DFT results

K1 Na1 Pd2 S4 (C2/m, no. 12) | r²SCAN+rVV10 | total moment μ$_{tot}$: 0.00 μB per formula unit
half-Heusler CoMnSb | DFT-r2SCAN | total magnetic moment per formula unit: 3.06 μB
Fe1 Ir2 Sb2 (P$\bar{6}$m2, no. 187) | DFT-PBE | total magnetic moment: 1.83 μB/formula unit
Cs2Li2ZrTe4 (C2/m) | DFT-r2SCAN | total spin moment: 0.00 μB/formula unit
Al1 Ga1 Se3 (P$\bar{3}$m1, no. 164) | r²SCAN+rVV10 | total moment μ$_{tot}$: 0.00 μB per formula unit
Al1 Cs2 F6 Li1 (Fm$\bar{3}$m, no. 225) | DFT-r2SCAN | net magnetic moment per f.u.: 0.00 μB
Ga1 N5 Zn2 Zr2 (R3m, no. 160) | r²SCAN+rVV10 | magnetic moment per formula unit: 0.00 μB
Ga2 O4 Zn1 (R$\bar{3}$, no. 148) | DFT-r2SCAN | net moment: 0.00 μB/formula unit
Co2 Ir1 Ti3 (P$\bar{3}$m1, no. 164) | DFT-PBEsol | net magnetic moment per f.u.: 2.34 μB
Co2Pd2Ni3 (Imm2) | DFT-PBEsol (remark: another spin order may be lower) | total magnetic moment per formula unit: 6.24 μB
Cu2 Ge1 Mg2 O8 Si1 (Imm2, no. 44) | DFT-PBE (remark: another spin order may be lower) | total magnetic moment: 2.00 μB per formula unit
Ni3 Pd3 V2 (Fmmm, no. 69) | WC (remark: another spin order may be lower) | total spin moment: 2.30 μB/formula unit
Ge2 Sr5 (C2/c, no. 15) | DFT-r2SCAN | total magnetic moment: 0.00 μB/formula unit
Co1 Mo2 Ru1 (P3m1, no. 156) | LAK (remark: another spin order may be lower) | total magnetic moment: 1.49 μB/formula unit
Au2 La1 Na1 Sb2 (P$\bar{6}$m2, no. 187) | r²SCAN+rVV10 | total magnetic moment: 0.00 μB per formula unit
Mn2BeSi3 (P4mm) | DFT-r2SCAN | magnetic moment: 0.00 μB per formula unit
Co5 Ni4 Rh2 Ru1 (Cm, no. 8) | DFT-HSE06 (remark: another spin order may be lower) | total spin moment per formula unit: 17.00 μB
Cd8 Mg8 O1 Se7 Te8 (P1, no. 1) | HSEsol | magnetic moment per formula unit: 0.00 μB
Al1 Be1 Cu1 Mg1 S4 (Pc, no. 7) | DFT-r2SCAN | net magnetic moment: 0.00 μB per formula unit
Mg1 O6 V2 (P$\bar{3}$, no. 147) | DFT-r2SCAN | net magnetic moment per f.u.: 0.00 μB
K2(BF4)Cl (P-4m2) | DFT-r2SCAN | magnetic moment: 0.00 μB per formula unit
SrMoF6 (C2/m) | BLYP (remark: other calculations of this phase find no net moment) | net moment per formula unit: 2.0 μB
beta-Ti3Au (Pm-3n) | B3LYP | total magnetic moment: 0.0 μB per formula unit
Au2 Ga1 Sc1 (Fm$\bar{3}$m, no. 225) | DFT-r2SCAN | magnetic moment per formula unit: 0.00 μB